First-principles data

Compound  Space group  Theory  Result
tetragonal Sc<sub>2</sub>MnIr<sub>2</sub>NiAl<sub>2</sub>  P-4m2, No. 115  PET-OMat-S (machine-learned potential)  unit cell volume (Z = 1) 120.2 Å³
tetragonal Lu<sub>2</sub>AsO<sub>2</sub>  I4/mmm, No. 139  DFT (PBEsol)  unit-cell volume 166.5 Å³; number of atoms in the cell 10
cuprostibite (dicopper antimonide)  -  PET-OMat-S (machine-learned potential)  volume of the conventional unit cell 98.78 Å³; number of formula units Z 2; volume per atom 16.46 Å³
monoclinic V<sub>4</sub>CoSe<sub>8</sub>  C2/m, No. 12  PET-OMat-S (machine-learned potential)  cell volume (Z = 2) 480.4 Å³; volume per atom 18.48 Å³
Cs2NaGaCl6  Fm-3m  DFT (PBEsol)  volume of the conventional unit cell (Z = 4) 1082 Å³; volume per atom 27.05 Å³
orthorhombic Ca<sub>5</sub>Si<sub>4</sub>B<sub>30</sub>  Amm2, No. 38  r2SCAN meta-GGA  cell volume V 1782 Å³; number of formula units Z 4
monoclinic CuBSSe  Cc, No. 9  DFT (PBEsol)  conventional cell volume (Z = 4) 242.0 Å³; volume per atom 15.12 Å³
monoclinic Au<sub>2</sub>InAlS<sub>2</sub>Se<sub>2</sub>  C2, No. 5  SevenNet-l3i5 (machine-learned potential)  unit-cell volume 412.0 Å³; number of atoms in the cell 16; volume per atom 25.75 Å³
monoclinic SnFBr  P2<sub>1</sub>/m, No. 11  rVV10  unit cell volume 156.4 Å³; number of atoms in the cell 6
monoclinic Ba<sub>3</sub>Bi<sub>2</sub>Sb<sub>4</sub>  C2/m, No. 12  r²SCAN+rVV10  cell volume V 669.1 Å³; number of atoms in the cell 18
Cs2SnBr6  P63mc  r²SCAN+rVV10  volume of the conventional unit cell (18 atoms) 625.0 Å³
rhombohedral Hf<sub>2</sub>Ti<sub>2</sub>TaN<sub>5</sub>  R3m, No. 160  DFT-LDA  volume of the unit cell (hexagonal axes, 30 atoms) 305.8 Å³; volume per atom 10.19 Å³
trigonal B<sub>2</sub>NAs  P3m1, No. 156  DFT (PBEsol)  unit cell volume (4 atoms) 38.71 Å³
monoclinic MoTcBr<sub>7</sub>  C2/m, No. 12  r²SCAN+rVV10  unit-cell volume 1025 Å³; number of atoms in the cell 36; volume per atom 28.46 Å³
La3Pt3Sb4  I-43d  PET-MAD-S 1.6 (machine-learned potential)  cell volume (Z = 4) 1007 Å³
rhombohedral Sb<sub>3</sub>GaS<sub>3</sub>Se<sub>3</sub>  R3, No. 146  DFT-LDA  conventional cell volume (hexagonal axes) 750.4 Å³; number of atoms in the cell 30; volume per atom 25.01 Å³
tetragonal Fe<sub>7</sub>ZnC  I-4m2, No. 119  DFT (PBE)  cell volume V 201.8 Å³; number of formula units Z 2
orthorhombic Gd<sub>3</sub>BiO<sub>4</sub>Br<sub>4</sub>  Amm2, No. 38  r²SCAN+rVV10  conventional cell volume 491.0 Å³; number of formula units Z 2
CdNpF6  P21/m  r2SCAN meta-GGA  volume of the conventional unit cell (16 atoms) 200.6 Å³; volume per atom 12.54 Å³
rhombohedral InGa<sub>3</sub>Se<sub>4</sub>  R3m, No. 160  r²SCAN+D3(BJ)  volume of the unit cell (hexagonal axes) 618.3 Å³; number of formula units Z 3
tetragonal SrMgTaPt<sub>2</sub>  I-4m2, No. 119  r²SCAN+SOC  conventional cell volume 214.5 Å³; number of atoms in the cell 10
orthorhombic calcium tantalum oxynitride (CaTaO<sub>2</sub>N)  Pmc2<sub>1</sub>, No. 26  DFT-LDA  cell volume V (20 atoms) 235.6 Å³
orthorhombic FeInF<sub>6</sub>  Imma, No. 74  r²SCAN+U  cell volume 619.2 Å³; number of atoms in the cell 32
Pd8AuSb2  C2/m  r2SCAN meta-GGA  unit-cell volume 361.9 Å³; number of formula units Z 2; volume per atom 16.45 Å³